{"compound": "LaIrAl2", "space_group": "Cmcm, #63", "method": "r2SCAN meta-GGA", "resistivity times mean free path along worst axis [×10⁻¹⁶ Ω m²]": 18.1}
{"compound": "Li2AgRuF8", "space_group": "Cmmm, #65", "method": "r2SCAN meta-GGA", "nearest neighbours (Ru–F) [Å]": 1.87, "nearest neighbours (Li–F) [Å]": 1.92, "nearest neighbours (Ag–F) [Å]": 2.07}
{"compound": "TiCo6Ga", "space_group": "P4/mmm, #123", "method": "r2SCAN meta-GGA", "site moments (Ti) [μB]": -0.71, "site moments (Ga) [μB]": -0.06}
{"compound": "Pd3Cu", "space_group": "Imm2, #44", "method": "r2SCAN meta-GGA", "absorption of a small sphere in water (400 to 700 nm) [μm²/μm³]": 17, "absorption of a small sphere in water (700 to 1350 nm) [μm²/μm³]": 4.2}
{"compound": "Sr2IrAu3Ga4", "space_group": "P-4m2, #115", "method": "r2SCAN meta-GGA", "mean Bader basin volume (Sr) [Å³]": 18.2, "mean Bader basin volume (Ir) [Å³]": 24.6, "mean Bader basin volume (Au) [Å³]": 26.4, "mean Bader basin volume (Ga) [Å³]": 16.2}
{"compound": "SrZn(CO3)2", "space_group": "R-3, #148", "method": "r2SCAN meta-GGA", "electron mass (in the ab plane) [m_e]": 0.76, "electron mass (along c) [m_e]": 1.9}
{"compound": "HfO3", "space_group": "Cmcm, #63", "method": "rev-vdW-DF2", "remark": "doubtful", "hole mass (harmonic mean over directions) [m_e]": 3.329}
{"compound": "NdTmS3", "space_group": "P21/m, #11", "method": "r2SCAN meta-GGA", "electron mass (along b) [m_e]": 0.33, "electron mass (at 15° from a) [m_e]": 0.54, "electron mass (at 15° from the normal to the ab plane) [m_e]": 0.58}
{"compound": "InGa2F9", "space_group": "P321, #150", "method": "r2SCAN meta-GGA", "bulk over shear modulus": 0.80, "longitudinal sound speed [km/s]": 4.06, "transverse sound speed [km/s]": 2.78, "mean sound speed [km/s]": 3.03, "Debye temperature [K]": 387, "minimum lattice thermal conductivity [W/(m K)]": 0.99}
{"compound": "CaNiVO(PO4)2", "space_group": "Pnma, #62", "method": "r2SCAN+U", "remark": "without LO-TO splitting", "highest zone-center phonon frequency [cm-1]": 1217}
{"compound": "(ClO2)RuF6", "space_group": "P2/c, #13", "method": "r2SCAN+rVV10", "bulk over shear modulus": 1.86, "longitudinal sound speed [km/s]": 3.09, "transverse sound speed [km/s]": 1.73, "mean sound speed [km/s]": 1.92, "Debye temperature [K]": 240, "minimum lattice thermal conductivity [W/(m K)]": 0.64}
{"compound": "Ni3In", "space_group": "P63/mmc", "system": "Al substituting for In, 1 in 6", "method": "DFT (PBEsol)", "remark": "doubtful", "net spin moment of the cell [μB]": 2.872}
{"compound": "SrCuAlSe3", "space_group": "P21/m, #11", "method": "r2SCAN meta-GGA", "shear modulus [GPa]": 31.4, "Young's modulus [GPa]": 79.2, "Poisson ratio": 0.26, "density [g/cm³]": 5.16, "hydrostatic bulk modulus [GPa]": 53.6, "universal anisotropy index": 0.48}
{"compound": "LiPu4F10", "space_group": "P-1", "method": "r2SCAN+U", "states at the Fermi level per eV per atom of its element (Pu 6d)": 0.037, "states at the Fermi level per eV per atom of its element (Pu 5f)": 2.65, "states at the Fermi level per eV per atom of its element (F 2p)": 0.022}
{"compound": "BaIr2P2", "space_group": "I4/mmm", "method": "r2SCAN meta-GGA", "plasma energy (a) [eV]": 4.4, "plasma energy (c) [eV]": 4.2}
{"compound": "Cs7Cu6F19", "space_group": "P21/c", "method": "HSE06 hybrid DFT", "sizes of the largest moments within atomic spheres (Cu) [μB]": 0.81}
{"compound": "K(HF)(H2PO4)", "space_group": "P21/c, #14", "system": "p-type conduction", "method": "HSE06 + SOC", "remark": "The holes are so heavy that they may hop rather than move in bands, which the calculation assumes", "Seebeck coefficient at 300 K (doping 1e+18 per cm³) [μV/K]": 730, "Seebeck coefficient at 300 K (doping 1e+19 per cm³) [μV/K]": 531, "Seebeck coefficient at 300 K (doping 1e+20 per cm³) [μV/K]": 333, "Seebeck coefficient at 300 K (doping 1e+21 per cm³) [μV/K]": 138}
{"compound": "Sr6ScGa(BO3)6", "space_group": "R-3", "method": "r2SCAN with the gap of HSE06, with independent particles", "film's extinction coefficient k at 193 nm": 0.00, "film's refractive index n at 193 nm": 1.96}
{"compound": "AgCrSnS3", "space_group": "Cmcm", "method": "r2SCAN meta-GGA", "shear modulus [GPa]": 25.2, "Young's modulus [GPa]": 65.8, "Poisson ratio": 0.31, "density [g/cm³]": 4.91, "hydrostatic bulk modulus [GPa]": 53.3, "universal anisotropy index": 1.2}
{"compound": "BeCN2", "space_group": "I-4m2, #119", "system": "S at the N position (S_{N})", "method": "r2SCAN with HSE06 band edges", "unpaired electrons (charge +1)": 0.00, "unpaired electrons (charge -1)": 0.00, "unpaired electrons (charge -2)": 1}
{"compound": "CaMg5As4", "space_group": "P-3m1", "method": "r2SCAN meta-GGA", "bulk modulus [GPa]": 57}
{"compound": "CsCe2US8", "space_group": "P-1, #2", "method": "r2SCAN+rVV10", "mean Bader charge (Cs) [e]": 0.83, "mean Bader charge (Ce) [e]": 1.96, "mean Bader charge (U) [e]": 2.14, "mean Bader charge (S) [e]": -0.86}
{"compound": "V3AgCu", "space_group": "I4mm, #107", "method": "DFT (PBEsol)", "resistivity times mean free path, ρλ (in the basal plane) [10⁻¹⁶ Ω m²]": 9.034, "resistivity times mean free path, ρλ (along c) [10⁻¹⁶ Ω m²]": 13.22, "Poisson's ratio (Hill average)": 0.342, "longitudinal speed of sound in a polycrystal [km/s]": 5.657, "transverse speed of sound in a polycrystal [km/s]": 2.770, "elastic Debye temperature [K]": 390.2}
{"compound": "scheelite lutetium niobate", "space_group": "I41/a, #88", "system": "Lu self-interstitial (Lu_{i}), in the growth regime where the defect forms most readily", "method": "r2SCAN with HSE06 band edges", "formation energy with Fermi level in mid gap [eV]": 2.44}
{"compound": "Cs2CeP2S7", "space_group": "C2, #5", "method": "r2SCAN+rVV10", "energy above hull [meV/atom]": 3, "cohesive energy [eV/atom]": 4.12, "density [g/cm³]": 3.25}
{"compound": "Au7InAl2", "space_group": "I4/mmm", "method": "r2SCAN meta-GGA", "quadrupole coupling size (Al) [MHz]": 3.12, "highest NQR line (Al) [MHz]": 0.936}
{"compound": "La2YScSb4", "space_group": "P2/m, #10", "method": "r2SCAN+rVV10", "elastic constant (C44) [GPa]": 51.2, "elastic constant (C55) [GPa]": 50.4, "elastic constant (C66) [GPa]": 36.5, "elastic constant (C15) [GPa]": -18.8, "elastic constant (C25) [GPa]": 19.3, "elastic constant (C35) [GPa]": -0.3}
{"compound": "CrMn2Co", "space_group": "Fm-3m, #225", "method": "r2SCAN meta-GGA", "remark": "metallic, and in good metals electrons carry most of the heat", "bulk over shear modulus": 1.41, "longitudinal sound speed [km/s]": 5.51, "transverse sound speed [km/s]": 3.32, "mean sound speed [km/s]": 3.68, "Debye temperature [K]": 469, "minimum lattice thermal conductivity [W/(m K)]": 1.2}
{"compound": "cubic GeTe(111) with a Nb2GaC(0001) overlayer", "method": "r2SCAN+rVV10", "shortest distance across [Å]": 2.69, "interface dipole [eV]": 0.607}
{"compound": "Li2C5O5·2H2O", "space_group": "C2/c, #15", "method": "r2SCAN+rVV10", "elastic constant (C46) [GPa]": 2.0}
{"compound": "ThCr2Si2-type HoIr2Si2", "method": "r2SCAN meta-GGA", "remark": "4f levels left out", "calculated band gap with spin-orbit coupling [eV]": 0.00}
{"compound": "Fe0.25Al0.75F3", "space_group": "R-3c", "system": "random alloy", "method": "r2SCAN+U", "volume [Å³/atom]": 11}